intermetallic BaCuZnIn [R3m, No. 160] was studied in PBEsol, where its elastic constant C13 equals 24.36 GPa, its elastic constant C33 equals 69.58 GPa, its elastic constant C44 equals 11.25 GPa, its Drude plasma energy (mean over directions) equals 4.603 eV, its Drude plasma energy (in the basal plane) equals 5.169 eV and its Drude plasma energy (along c) equals 3.180 eV.

Within HISS, TiTaSiC$_{3}$ [P3m1, No. 156] is found to have a density of states within about 0.2 eV of the Fermi level of 0.238 states/eV per atom.

Within r2SCAN+rVV10 with HSE06 band edges, Cd$_{\mathrm{i}}$ in CdZnSe$_{2}$ (cadmium zinc selenide) [Pmn2$_{1}$, No. 31] (defect formation energy minimized over growth conditions) (remark: further charges may be stable) is found to have a formation energy with Fermi level in mid gap of 1.29 eV.

Within r2SCAN, the (105) face of tristrontium aluminate [I4/mmm, No. 139] (top layer O, then O, from the bulk band edges) is found to have a surface electron affinity of 2.02 eV.

intermetallic Sc$_{4}$PtCd [F$\bar{4}$3m, No. 216] was studied in r2SCAN, where its formation energy equals -0.64 eV/atom.

Within r2SCAN, the V$_{\mathrm{O}}$–F$_{\mathrm{O}}$ pair in anatase titanium dioxide [I4$_{1}$/amd, No. 141] is found to have a binding energy (positive if they attract) (F_O(+1) + v_O(+2) → F_O–v_O(+3)) of -0.10 eV.

RbNa$_{3}$Pa$_{4}$O$_{12}$ (rubidium sodium protactinium oxide) [Im$\bar{3}$, No. 204] was studied in r2SCAN, where its field gradient Vzz (Rb) equals 0.00 ×10²¹ V/m², its field gradient Vzz (Na) equals 2.03 ×10²¹ V/m², its field gradient's asymmetry (Na) equals 0.01, its quadrupole coupling size (Na) equals 5.11 MHz, its highest NQR line (Na) equals 2.55 MHz and its field gradient Vzz (Pa) equals 8.63 ×10²¹ V/m².

SbOF$_{3}$ [P2$_{1}$/c, No. 14] was studied in HSE06, where its calculated band gap equals 4.16 eV.

Within r2SCAN, intermetallic Pr$_{2}$Co$_{15}$Ga$_{2}$ [R$\bar{3}$m, No. 166] is found to have a plasma frequency of 3.07 eV, a rms Fermi velocity of 2.69 ×10⁵ m/s, a resistivity times mean free path of 18.7 ×10⁻¹⁶ Ω m², a lowest plasma frequency of 2.92 eV, a highest plasma frequency of 3.34 eV and a resistivity times mean free path along best axis of 17.9 ×10⁻¹⁶ Ω m².

Rb2Ba2IrO6 [C2/m] was studied in r2SCAN, where its electron mass (along b) equals 4.7 m_e, its electron mass (at 19° from [101]) equals 6.2 m_e and its electron mass (at 16° from [10−1]) equals 20 m_e.

Within r2SCAN, intermetallic Sr$_{2}$Mg$_{17}$ [P6$_{3}$/mmc, No. 194] is found to have a resistivity times mean free path along worst axis of 23.4 ×10⁻¹⁶ Ω m².

Within r2SCAN+U+rVV10, Rb$_{2}$MnBr$_{6}$ (rubidium manganese bromide) [Fm$\bar{3}$m, No. 225] is found to have an energy above hull of 25 meV/atom and a density of 4.29 g/cm³.

C8H10I2 [C2/c] was studied in r2SCAN+rVV10, where its energy above hull equals 180 meV/atom, its cohesive energy equals 4.38 eV/atom, its density equals 2.46 g/cm³ and its formation energy with spin-orbit coupling equals 0.021 eV/atom.

PdGeIrO6 [P-31c] was studied in r2SCAN, where its magnetic moment equals 0.11 μB/atom.

SnZn$_{2}$GeAs$_{4}$ [I$\bar{4}$, No. 82] was studied in HSE06, where its electronic permittivity equals 12.1, its refractive index equals 3.48, its birefringence equals 0.034, its reflectance below the gap equals 0.306 and its electronic polarisability equals 35.9 Å³ per formula unit.

SnZnSbAs [Cc, No. 9] was studied in r2SCAN with spin–orbit coupling (remark: The undoped crystal's own electrons and holes change the coefficient by 10 μV/K or more up to 10¹⁸ per cm³ at 300 K, up to 10¹⁹ at 600 K and up to 10¹⁹ at 900 K, and the second set's often at heavier doping and lower temperature too. Those values, of which some even have their sign reversed, hang on the gap, and on giving electrons and holes the same relaxation time. r2SCAN usually makes a gap too narrow. HSE06 gives these bands a gap of 0.45 eV), where its undoped Seebeck coefficient with scattering by density of states (300 K) equals -170 μV/K, its undoped Seebeck coefficient with scattering by density of states (600 K) equals -89 μV/K and its undoped Seebeck coefficient with scattering by density of states (900 K) equals -66 μV/K.

Within r2SCAN, Cr2Ni9Al [P4/mmm] is found to have a permittivity at 633 nm (ε1) of -13 and a permittivity at 633 nm (ε2) of 35.

VMoN$_{2}$ (vanadium molybdenum nitride) [Amm2, No. 38] was studied in r2SCAN+D3(BJ)+SOC, where its density of states within about 0.2 eV of the Fermi level equals 0.469 states/eV per atom.

V$_{\mathrm{Ag}}$ in 2H-silver cobalt oxide (defect formation energy minimized over growth conditions) was studied in r2SCAN with HSE06 band edges, where its formation energy with Fermi level in mid gap equals 0.88 eV.

HfCu4Zn [F-43m] was studied in PET-OMat-S (machine-learned potential), where its volume equals 13.7 Å³/atom.

Within r2SCAN with HSE06 band edges, Sb$_{\mathrm{i}}$ in lanthanum orthoantimonate [P2$_{1}$/c, No. 14] (remark: further charges may be stable) is found to have a unpaired electrons (charge +5) of 0.00, a unpaired electrons (charge +3) of 0.00, a unpaired electrons (charge +2) of 1 and a unpaired electrons (charge +1) of 0.00.

CeMnON [Pmc21] was studied in r2SCAN, where its mean Bader basin volume (Ce) equals 18.7 Å³, its mean Bader basin volume (Mn) equals 12.0 Å³, its mean Bader basin volume (O) equals 13.6 Å³ and its mean Bader basin volume (N) equals 13.8 Å³.

HfTiGaC (hafnium titanium gallium carbide) [P$\bar{3}$m1, No. 164] was studied in r2SCAN, where its nearest neighbours (Ti–C) equals 2.15 Å, its nearest neighbours (Hf–C) equals 2.23 Å and its nearest neighbours (Ti–Ga) equals 2.83 Å.

La$_{2}$Cu$_{2}$O$_{5}$ (lanthanum copper oxide) [C2/c, No. 15] was studied in r2SCAN, where its bulk modulus equals 143 GPa.